Computed values

Calculations on Tl2TeO3 [P3] with hybrid DFT (HSE06) yield a net moment of 0.00 μB/formula unit.
Calculations on Ba2FePbS6 [P4/mmm] with hybrid DFT (HSE06) (remark: another spin order may be lower) yield a magnetic moment per formula unit of 3.71 μB.
Calculations on FeNi2 [Cmcm] with DFT (r2SCAN) yield a magnetic moment per formula unit of 4.28 μB.
With r²SCAN+U, we obtain for TlFeO(CO3) [Pbca] a magnetic moment of 0.00 μB/formula unit.
Calculations on Mn2FeNi3 [P4/mmm] with DFT-PBEsol (remark: another spin order may be lower) yield a net magnetic moment of 6.48 μB per formula unit.
Calculations on Mg3CoF8 [Cmmm] with DFT-PBEsol (remark: another spin order may be lower) yield a total spin moment per formula unit of 3.0 μB.
Calculations on MnFe2Al3 [Pmmm] with DFT (r2SCAN) yield a magnetic moment per formula unit of 0.00 μB.
Calculations on Na2Li7As3 [P4/mmm] with DFT (r2SCAN) yield a total magnetic moment of 0.00 μB per formula unit.
With DFT (r2SCAN), we obtain for CuMo2Br3Cl4 [P2_1/m] a net magnetic moment of 0.00 μB per formula unit.
With DFT (r2SCAN), we obtain for Ba3Fe3O7 [C2/c] a net moment per formula unit of 0.00 μB.
With HSE06+D3, we obtain for RhSbS [P213] a net magnetic moment of 0.00 μB per formula unit.
Calculations on Ba2AlSi3 [P-6m2] with DFT (r2SCAN) yield a net magnetic moment of 0.00 μB per formula unit.
With MGGAC, we obtain for Mn2CoB2 [Cmmm] a net moment of 7.12 μB/formula unit.
With DFT (r2SCAN), we obtain for 24R-silicon carbide a magnetic moment of 0.00 μB/formula unit.
With hybrid DFT (HSE06), we obtain for AgAlP2Se6 [P-31c] a net moment of 0.00 μB/formula unit.
With r²SCAN+rVV10, we obtain for SeO2 [R-3] a magnetic moment of 0.00 μB/formula unit.
Calculations on Ta24NbW7 [Fm-3m] with DFT (r2SCAN) yield a net magnetic moment of 0.00 μB per formula unit.
With DFT (r2SCAN), we obtain for Li3Pt2Sb2 [P-4m2] a total magnetic moment per formula unit of 0.00 μB.
With DFT (r2SCAN), we obtain for ScHf3Co8 [R3m] a net moment per formula unit of 8.08 μB.
With HISS, we obtain for ScZrCoZn [P4mm] (remark: other calculations of this phase find no net moment) a net magnetic moment of 0.91 μB per formula unit.
Calculations on Li3SbSe3 [P213] with r²SCAN+rVV10 yield a total magnetic moment per formula unit of 0.00 μB.
With r²SCAN+rVV10, we obtain for Mn3Cr4As2Te6 [R-3m] a net moment per formula unit of 27.0 μB.
Calculations on Fe2Ga3Al5 [Fmm2] with DFT (r2SCAN) yield a total spin moment per formula unit of 0.00 μB.
Calculations on MgGa2H2F6 [P-3m1] with r²SCAN+rVV10 yield a total spin moment per formula unit of 0.00 μB.
Calculations on Ti6Ni16Ge7 [Fm-3m] with DFT (r2SCAN) yield a magnetic moment of 0.00 μB per formula unit.
With DFT (r2SCAN), we obtain for gallium niobate [C2/m] a magnetic moment of 0.00 μB per formula unit.
With DFT-PBEsol, we obtain for TaMn2 Laves phase (remark: doubtful) a net moment per formula unit of 0.22 μB.
With hybrid DFT (HSE06), we obtain for AgCuSiS3 [Cc] a net magnetic moment of 0.00 μB per formula unit.
With DFT (r2SCAN), we obtain for Lu2Ni2Sn [Cmmm] a magnetic moment of 0.00 μB/formula unit.
With DFT (r2SCAN), we obtain for TaSiAs [P4/nmm] a net moment of 0.00 μB/formula unit.
With DFT-PBEsol, we obtain for Fe2PdNi9 [Cmmm] (remark: another spin order may be lower) a magnetic moment of 11.41 μB per formula unit.
Calculations on BaCo2F6 [Fm-3m] with hybrid DFT (HSE06) yield a net magnetic moment per f.u. of 0.00 μB.